* Zr2Ni3 (Fdd2): r²SCAN energy of formation -0.40 eV per atom
* Co3IrPt4 (Pmma): r²SCAN resistivity times mean free path along worst axis 21.2 ×10⁻¹⁶ Ω m², spin polarisation of current 15 %
* CuNiV4O12 (C2), 300 K: r2SCAN+U lattice thermal conductivity 2.3 W/(m K), isotopically pure lattice thermal conductivity 2.3 W/(m K), lattice thermal conductivity in 100 nm grains 2.0 W/(m K), lattice thermal diffusivity 0.99 mm²/s, isochoric heat capacity 2.33 MJ/(m³ K), heat capacity weighted anharmonic linewidth percent of frequency 4.1
* Tl5BrF4 (C2/m): r2SCAN+rVV10 shifted to the HSE06 gap refractive index at 589 nm (along b) 2.30, refractive index at 589 nm (along a) 2.37, refractive index at 589 nm (perpendicular to the ab plane) 2.42
* Ba2Sr2P2O(100) surface (I4/mmm), 9.6 Å thick layer: r²SCAN mean distance to the nearest neighbour 2.777 Å, distance between the film's outermost nuclei 8.326 Å, shortest distance between two atoms 2.432 Å
* Pt3S4 (R-3m): the Boltzmann equation for a metal (r2SCAN, scaled by Ziman's formula, with PBEsol's spin-orbit correction) phonon-limited resistivity at 77 K by Ziman's formula in r2SCAN, with any correction for spin-orbit coupling 6.99 μΩ cm
* tetragonal strontium nickel molybdate(100) surface, O-terminated, with O beneath: r2SCAN+U moment within spheres of topmost atoms (Ni) 1.59 μB
* zirconium(IV) sulfide (ZrS2) (P6_3mc), zirconium-site hafnium, at the allowed chemical potentials that minimize its formation energy: r2SCAN+rVV10 with HSE06 band edges formation energy with Fermi level at valence band top (charge 0) 0.00 eV
* Ca2GaSn2 (C2/m), 119Sn Mössbauer spectrum: r²SCAN mean isomer shift against CaSnO3 or SnO2 2.05 mm/s
* delta-tantalum mononitride (Fm-3m): BEEF-vdW energy of formation -0.74 eV per atom [experiment: TaN (phase not stated): formation enthalpy = -252.3 kJ/mol, or -1.307 eV/atom (298 K)]
* CaAu2Al3 (C2/m): r²SCAN volume 20.3 Å³ per atom
* Sr2SiN2 (Cmce): r²SCAN colour CIELAB (L*) 50, colour CIELAB (a*) -1, colour CIELAB (b*) -4, colour CIELAB (C*) 4
* delafossite CuAlO2 (R-3m), P substituting for Cu, 1 in 13: r²SCAN net spin moment of the cell 2 μB, largest spin moment on one atom 0.330 μB
* Y3NTe3 (P2_1/c): r2SCAN+rVV10 and r2SCAN strongest infrared line 529 cm-1, strongest infrared line's intensity 1456 km/mol, total infrared intensity 5789 km/mol, highest polar longitudinal frequency 578 cm-1
* LiVBr4 (P2/m), spins parallel: r2SCAN+rVV10 largest spin moment on one atom 1.831 μB
* Nb9Te8 (P1): r²SCAN bulk modulus 50 GPa